{"formula": "Nb5Ru4B", "sg": "P-1", "xc": "r2SCAN", "volume [Å³ per atom]": 14.9}
{"formula": "MnPt3Se8", "sg": "R-3m", "case": "at 600 K", "xc": "r2SCAN+rVV10", "median group velocity of heat-carrying phonons along the direction of highest thermal conductivity [km/s]": 1.9, "median relaxation time of heat-carrying phonons along the highest-κ direction [ps]": 22}